First-principles data

| compound | space group | functional | result |
|---|---|---|---|
| Hf3Zr3Ga2O2 | Cm | GGA-PBEsol | unit cell volume 324.4 Å³; number of formula units Z 2 |
| Ir2AgPt3Ni2Al8 | Amm2 | r²SCAN | cell volume V 439.8 Å³; number of atoms in the cell 32 |
| C7H2BrF4NO | P-1 | r2SCAN+rVV10 | unit-cell volume 369.6 Å³; number of atoms in the cell 32 |
| Co2Ag3Cu2 | C2/m | EAM (force field) | unit-cell volume 199.0 Å³; number of formula units Z 2; volume per atom 14.21 Å³ |
| cobalt ferrite | Fd-3m | PET-OMat-S (machine-learned potential) | unit-cell volume 626.5 Å³; number of atoms in the cell 56 |
| SrMgPdZn2 | Imm2 | r²SCAN | cell volume (10 atoms) 213.1 Å³ |
| ZnAu2Al | P6_3/mmc | SOGGA | conventional cell volume (8 atoms) 133.0 Å³; volume per atom 16.63 Å³ |
| Co3FeN4 | I-42m | r²SCAN | volume of the conventional unit cell (Z = 2) 152.3 Å³ |